Simulation summary

Task: estimate the MS1 result for orthorhombic WP.
Answer: unit cell volume 114.9 Å³ and number of formula units Z 4

Task: estimate the r²SCAN result for Ni7AlGe2 [#139].
Answer: volume of the unit cell 245.2 Å³ and number of formula units Z 2

Task: estimate the GGA-PBEsol result for ScP2 [#191].
Answer: cell volume 48.42 Å³ and number of formula units Z 1

Q: What does MACE-MPA-0 (machine-learned potential) give for Co5Pd3 [#187]?
A: The unit cell volume (8 atoms) is 102.3 Å³.

Q: What does GGA-PBEsol give for Ga5P3As2 [#44]?
A: The conventional cell volume is 421.6 Å³ and the number of formula units Z is 2.

Task: estimate the r²SCAN result for TaOs4Al3 [#51].
Answer: conventional cell volume 229.4 Å³ and number of formula units Z 2

Task: estimate the HSE06+D3(BJ) result for C6H9AlF3NO [#14].
Answer: volume of the conventional unit cell (Z = 4) 841.5 Å³

Task: estimate the GGA-PBEsol result for Si2C3 [#160].
Answer: conventional cell volume (hexagonal axes) 280.4 Å³ and number of formula units Z 6

Q: What does r²SCAN give for K5AuAs2 [R-3m]?
A: The unit cell volume (hexagonal axes) is 764.4 Å³ and the number of formula units Z is 3.

Q: What does PET-OMat-S (machine-learned potential) give for MnZn3S4 [#221]?
A: The unit cell volume (Z = 1) is 134.1 Å³ and the volume per atom is 16.77 Å³.

Task: estimate the r²SCAN result for Co [Fm-3m].
Answer: unit cell volume 43.42 Å³ and number of atoms in the cell 4

Q: What does HSE give for cubic perovskite BaNbO3 [#221]?
A: The volume of the unit cell (5 atoms) is 67.91 Å³ and the volume per atom is 13.58 Å³.

Task: estimate the r2SCAN+U+rVV10 result for Sr2MoO4 [Cmce].
Answer: unit cell volume (56 atoms) 803.0 Å³

Task: estimate the r²SCAN result for Rh2Al3In3 [#26].
Answer: volume of the unit cell 293.2 Å³ and number of atoms in the cell 16

Q: What does RPBE give for Cs2NaBiCl6 [#225]?
A: The conventional cell volume is 1477 Å³, the number of formula units Z is 4 and the volume per atom is 36.93 Å³.

Q: What does GGA-PBEsol give for Sr2Ir [#12]?
A: The unit-cell volume (Z = 4) is 365.5 Å³ and the volume per atom is 30.46 Å³.

Task: estimate the PET-MAD-S 1.6 (machine-learned potential) result for half-Heusler TiPdSn.
Answer: unit cell volume 235.5 Å³, number of formula units Z 4 and volume per atom 19.63 Å³

Q: What does DFT-LDA give for Li2PbTeO6 [R3]?
A: The volume of the unit cell (hexagonal axes, 30 atoms) is 317.0 Å³.

Q: What does r2SCAN+rVV10 give for Cs5Cr2Nb3S10 [P-6m2]?
A: The volume of the conventional unit cell is 446.8 Å³ and the number of formula units Z is 1.

Task: estimate the rev-vdW-DF2 result for Sn2PtS3Se3 [#156].
Answer: cell volume V (9 atoms) 205.7 Å³ and volume per atom 22.86 Å³

Q: What does r2SCAN+U give for Ra3NpO6 [C2/m]?
A: The conventional cell volume (Z = 2) is 391.2 Å³ and the volume per atom is 19.56 Å³.

Task: estimate the r²SCAN result for Y2Mg5 [Ibam].
Answer: unit cell volume 733.9 Å³, number of formula units Z 4 and volume per atom 26.21 Å³

Q: What does GGA-PBE give for Cd5Se4Te [#119]?
A: The conventional cell volume (20 atoms) is 619.5 Å³.

Task: estimate the GGA-PBEsol result for Na2BrCl [#65].
Answer: unit cell volume (16 atoms) 535.8 Å³